DFT results

crystal, symmetry, case, method, result
Y3Cu3Sb4, I-43d, at 600 K, r2SCAN, third-order force as a percentage of the second-order force for classical thermal displacements 25; percentage contribution of four-phonon processes to the scattering of heat-carrying phonons 11; percentage of κ_lat carried by phonon coherences 19
RbSrHgBi, F-43m, -, r²SCAN+rVV10, calculated direct gap Eg^dir 1.16 eV; calculated energy gap including spin-orbit interaction 0.62 eV